Computed values

Formula & Symmetry & Method & Intraband plasma frequency [eV] & Square root of the mean-square Fermi velocity [×10⁵ m/s] & ρ·λ [×10⁻¹⁶ Ω m²] & Lowest Drude plasma frequency [eV] & Maximum plasma frequency [eV] & Resistivity scaling figure of merit ρλ for the best axis [×10⁻¹⁶ Ω m²] \\
\hline
ordered Hf$_{0.5}$Ti$_{0.5}$As & P$\bar{3}$m1, trigonal & DFT-r2SCAN & 2.66 & 3.65 & 27.3 & 2.01 & 2.93 & 23.0 \\
MgNi$_2$Ga$_3$ & Cmcm, orthorhombic & DFT-r2SCAN & 5.29 & 6.31 & 12.3 & 4.12 & 6.19 & 9.44 \\